Computed values

Q: What does r2SCAN+rVV10 give for Li4MnSn2Se7 [Cc]?
A: The electron effective mass me* at 4° to [10−1] is 0.62 m_0, the electron effective mass me* at 25° to [101] is 0.77 m_0 and the electron effective mass along b is 0.81 m_0.

Q: What does r2SCAN+rVV10 give for Rb₂Pb₃I₈ [C2/m, No. 12]?
A: The minimum lead–iodine bond distance d_min is 3.15 Å and the minimum rubidium–iodine bond distance d_min is 3.60 Å.

Q: What does HISS give for Be2Zn2STe3 [Pmm2]?
A: The lowest optical-branch frequency at the BZ center (negative for an imaginary mode) is 54.37 cm⁻¹.

Q: What does spin-polarised G0W0@r2SCAN give for CrGeSbO₆ [P4₂nm, No. 102] (start: r²SCAN)?
A: The energy separation from the CBM up to the lowest empty d state in one-shot GW on r2SCAN is 0.72 eV.

Task: estimate the hybrid DFT (HSE06) result for NaBaCr₂F₉ [P2₁/c, No. 14].
Answer: computed direct band gap 5.61 eV

Task: estimate the HSE06 with spin-orbit coupling where it matters, averaged at 300 K, over all directions result for ZnIn2GeN4 [I-4] (carriers: holes).
Answer: direction-averaged hole mass from HSE06 0.94 m_0

Q: What does DFT (r2SCAN) give for NiRuCuZn₃ [Amm2, No. 38]?
A: The formation energy from the elements is -0.13 eV/atom.

Task: estimate the r2SCAN+U+rVV10 result for CsNiI₃ [P6₃/mmc, No. 194].
Answer: pressure coefficient of the band gap dE_g/dP -71.8 meV/GPa, computed band gap volume deformation potential 1.22 eV, computed direct band gap deformation potential ∂Eg,dir/∂ln V 1.22 eV, logarithmic volume derivative of the magnetic moment 0.08 and B 16.9 GPa

Task: estimate the r2SCAN with HSE06 band edges result for O-terminated diamond(100) contacted by Ti₂AlN (remark: this method failed its lab check).
Answer: Schottky barrier Φn 3.02 eV and Schottky barrier Φp 2.28 eV

Q: What does r2SCAN+rVV10 give for P6/mmm NbAu2(10-10) on Pm-3m SrMnO3(111) (remark: this method failed a lab check: work of separation)?
A: The work of separation per unit area is 3.58 J m⁻².

Q: What does DFT (PBEsol) give for MgCu₄P₂ [R-3m, No. 166] (+2% [11-20] uniaxial strain)?
A: The volume per atom is 13.5 A^3/atom.

Q: What does PBEsol+D3(BJ) give for BaTlO₆I [P312, No. 149] (remark: doubtful: it includes the strain energy of another functional's geometry)?
A: The formation energy from the elements is -1.14 eV/atom.

Q: What does r2SCAN+rVV10 shifted to the HSE06 gap give for Cs₃AgHg₂Cl₈ [P-3m1, No. 164]?
A: The computed absorption onset relative to the band gap is 0.34 eV, the direct absorption onset at α = 10 μm⁻¹ is 3.67 eV, the direct optical absorption coefficient α at λ = 589 nm is 0.00 per μm and the η_max of an ideal 0.5 μm thick solar cell (direct transitions only) is 4.0 %.

Q: What does DFT (r2SCAN) give for SrAuGe [Pmmm]?
A: The ρλ product along the least favorable axis is 24.3 ×10⁻¹⁶ Ω m².

Q: What does DFT (r2SCAN) give for B19 WIr (temperature: 600 K) (remark: metallic, and in good metals electrons carry most of the heat; by r2SCAN, their part is 62 W/(m K) at 300 K; the lattice part leaves out scattering by electrons, so may be too high)?
A: The lattice thermal conductivity along the a axis is 18 W/(m·K), the lattice thermal conductivity along the b axis is 24 W/(m·K) and the lattice thermal conductivity κl in the c direction is 11 W/(m·K).

Task: estimate the DFT (r2SCAN) result for the (101) face of HoCoGa [Pnma, No. 62] (top layer Ho, then Ga).
Answer: surface energy γ 1.22 J m⁻²

Q: What does r2SCAN+U+rVV10 shifted to the HSE06 gap give for Na₂CrSnBr₆ [P1, No. 1]?
A: The computed absorption onset relative to the band gap is 0.08 eV, the direct absorption onset at α = 10 μm⁻¹ is 3.39 eV, the direct optical absorption coefficient α at λ = 589 nm is 0.00 per μm and the η_max of an ideal 0.5 μm thick solar cell (direct transitions only) is 9.1 %.

Task: estimate the r2SCAN with HSE06 band edges result for a Va_Mg center in magnesium cyanamide (MgCN₂) [R-3m, No. 166] (at the allowed chemical potentials that minimize its formation energy) (remark: further charges may be stable).
Answer: defect formation energy of the -1 charge state for EF at the valence band edge 6.69 eV and defect formation energy of the -2 charge state for EF at the valence band edge 8.37 eV

Q: What does DFT (r2SCAN) give for Zr2FeNi [Amm2]?
A: The ρ is 7.24 g/cc.

Q: What does r2SCAN+rVV10 shifted to the HSE06 gap give for Ag₃In₂GaSe₆ [C2, No. 5]?
A: The computed absorption onset relative to the band gap is 0.11 eV, the direct absorption onset at α = 10 μm⁻¹ is 2.44 eV, the direct optical absorption coefficient α at λ = 589 nm is 7.4 per μm and the η_max of an ideal 0.5 μm thick solar cell (direct transitions only) is 29.5 %.

Task: estimate the r2SCAN+rVV10 result for Ba₂PdGa [R3m, No. 160].
Answer: Fermi-level density of states 0.73 per eV per atom

Task: estimate the DFT (r2SCAN) result for a self-trapped electron in BeSiP2 [I-42d] (remark: no self-trapped carrier was found).
Answer: stabilisation energy of the self-trapped state 0.00 eV

Task: estimate the r2SCAN+U result for Zn₂NiO₄ [P4₁22, No. 91].
Answer: total magnetic moment per atom 0.00 μ_B/atom

Q: What does r2SCAN with HSE06 band edges give for an Al_Ti center in PZT 50/50 (Pb₂ZrTiO₆) [R3m, No. 160]?
A: The no. of unpaired e⁻ (charge +1) is 0.00, the no. of unpaired e⁻ (charge 0) is 1 and the no. of unpaired e⁻ (charge -1) is 0.00.